Simulation summary

According to DFT (r2SCAN), Sr₃Ni₂Cu₄P₆ (space group Immm, no. 71) has a states at the Fermi level per eV per atom of its element (Sr 4d) of 0.19, a states at the Fermi level per eV per atom of its element (Ni 3d) of 0.65, a states at the Fermi level per eV per atom of its element (Cu 3d) of 0.16 and a states at the Fermi level per eV per atom of its element (P 3p) of 0.42. At the DFT (r2SCAN) level, Mn₃PdAl₄ (space group Pmmm, no. 47) shows a states at the Fermi level per eV per atom of its element (Mn 3d) of 0.72, a states at the Fermi level per eV per atom of its element (Pd 4d) of 0.21 and a states at the Fermi level per eV per atom of its element (Al 3p) of 0.21. At the DFT (r2SCAN) level, Na₂In₃Ge (space group Cm, no. 8) shows a states at the Fermi level per eV per atom of its element (In 5s) of 0.038, a states at the Fermi level per eV per atom of its element (In 5p) of 0.33, a states at the Fermi level per eV per atom of its element (Ge 4s) of 0.021 and a states at the Fermi level per eV per atom of its element (Ge 4p) of 0.32. At the DFT (r2SCAN) level, ScNi₂Zn (space group Fm3̄m, no. 225) shows a states at the Fermi level per eV per atom of its element (Sc 3d) of 0.61, a states at the Fermi level per eV per atom of its element (Ni 3d) of 0.64 and a states at the Fermi level per eV per atom of its element (Zn 3d) of 0.011. According to DFT (r2SCAN), Ge₁₁Si₁₈As₃ (space group P1, no. 1) has a states at the Fermi level per eV per atom of its element (Ge 4s) of 0.069, a states at the Fermi level per eV per atom of its element (Ge 4p) of 0.13, a states at the Fermi level per eV per atom of its element (Si 3p) of 0.14, a states at the Fermi level per eV per atom of its element (As 4s) of 0.17 and a states at the Fermi level per eV per atom of its element (As 4p) of 0.13. According to DFT (r2SCAN), HfNbSi (space group I4/mmm, no. 139) has a states at the Fermi level per eV per atom of its element (Hf 5d) of 0.46, a states at the Fermi level per eV per atom of its element (Nb 4d) of 0.59 and a states at the Fermi level per eV per atom of its element (Si 3p) of 0.14. At the DFT (r2SCAN) level, BaCu4S4 (space group I4/m) shows a states at the Fermi level per eV per atom of its element (Ba 5d) of 0.083, a states at the Fermi level per eV per atom of its element (Cu 3d) of 0.53 and a states at the Fermi level per eV per atom of its element (S 3p) of 0.60. According to DFT (r2SCAN), HfAu₆In (space group C2/m, no. 12) has a states at the Fermi level per eV per atom of its element (Hf 5d) of 0.46, a states at the Fermi level per eV per atom of its element (Au 5d) of 0.046, a states at the Fermi level per eV per atom of its element (In 5s) of 0.071 and a states at the Fermi level per eV per atom of its element (In 5p) of 0.31.